formula & symmetry & method & result \\
\hline
Ga3AlAs4 & Pmm2 & DFT (LDA) & unit cell volume 179.4 Å³; number of atoms in the cell 8 \\
MgCu2-type Al₂Ca & - & AM05 & unit cell volume 498.2 Å³; number of formula units Z 8 \\
TaSiAs & P4/nmm & r2SCAN+rVV10 & unit cell volume 95.82 Å³; number of atoms in the cell 6 \\
CaP₄Ru₄Sr₃ & I4mm & PET-OMat-S (machine-learned potential) & unit cell volume 570.7 Å³; number of formula units Z 2 \\
AuPb₃ & I4̄2m & DFT-PBEsol & unit cell volume 848.9 Å³; number of formula units Z 8; volume per atom 26.53 Å³ \\
Br₄ClCs & P2₁/m & r2SCAN+rVV10 & unit cell volume (Z = 2) 415.3 Å³; volume per atom 34.61 Å³ \\
NaO₅V₂ & Cmcm & MACE-MPA-0 (machine-learned potential) & unit cell volume (32 atoms) 487.5 Å³ \\
Ti2Ge & I4/mmm & vdW-DF2 & unit cell volume (12 atoms) 207.2 Å³; volume per atom 17.27 Å³ \\